Computed values

crystal  symmetry  theory  result
Ca2MgAg  P4/mmm  r2SCAN  conventional cell volume (Z = 1) 112.2 Å³
Ag2MnSiO5  P4/nmm, #129  PBE+U  unit-cell volume (18 atoms) 228.2 Å³
Zr4CN  Imma, #74  PBEsol  cell volume 393.1 Å³; number of formula units Z 4
HfO2  Pbcn, #60  MACE-MPA-0 (machine-learned potential)  unit cell volume 149.2 Å³; number of atoms in the cell 12
YCu2Ga2  P4/nmm, #129  PBEsol  cell volume 166.3 Å³; number of atoms in the cell 10; volume per atom 16.63 Å³
BeAl2S4  I-42m  r²SCAN+rVV10  unit-cell volume 265.6 Å³; number of formula units Z 2
Ti2CS2  I4/mmm  r²SCAN+D3(BJ)  volume of the unit cell (10 atoms) 174.6 Å³
t-BaSnF4  -  MACE-MPA-0+D3(BJ) (machine-learned potential)  volume of the conventional unit cell 212.4 Å³; number of atoms in the cell 12
MgZr3N  Pmmm, #47  r²SCAN+rVV10  cell volume V (5 atoms) 94.90 Å³; volume per atom 18.98 Å³
ZnTaO3  P-31m  HSEsol  volume of the conventional unit cell (Z = 2) 153.7 Å³
HfWAu8  Cmmm, #65  OFR2  volume of the unit cell (Z = 2) 344.2 Å³
Ca17AuMo5ReO36  P1, #1  r2SCAN  cell volume (Z = 1) 835.8 Å³; volume per atom 13.93 Å³
InZrF6  Fm-3m, #225  r2SCAN  cell volume (Z = 4) 645.4 Å³
Zn3P2  Ia-3  PET-OMat-S (machine-learned potential)  conventional cell volume (Z = 16) 1506 Å³
Au2BeGa2  P3m1, #156  r2SCAN  cell volume 83.85 Å³; number of formula units Z 1
CoFePdNi  P2/m  PET-OMat-S (machine-learned potential)  volume of the unit cell 49.50 Å³; number of formula units Z 1
W2RuPt  Cmmm  HSE06  unit cell volume 118.3 Å³; number of atoms in the cell 8; volume per atom 14.79 Å³
GaHf2O4  Cm, #8  r2SCAN  unit cell volume (28 atoms) 399.6 Å³
Mg4TeSe3  Cm  PBEsol  cell volume V 445.2 Å³; number of atoms in the cell 16
NbN  I41md  r2SCAN  conventional cell volume (8 atoms) 86.96 Å³; volume per atom 10.87 Å³
V6MoTc2  I4/mmm, #139  r2SCAN  unit cell volume 244.4 Å³; number of atoms in the cell 18
TiTaNbIr  F-43m, #216  SevenNet-0 (machine-learned potential)  cell volume 264.3 Å³; number of atoms in the cell 16
Cd2Hg2Se3S  Pm  SevenNet-0 (machine-learned potential)  unit cell volume 235.7 Å³; number of formula units Z 1; volume per atom 29.46 Å³
SiH3F  Cmc2_1, #36  r2SCAN  volume of the unit cell 287.8 Å³; number of formula units Z 4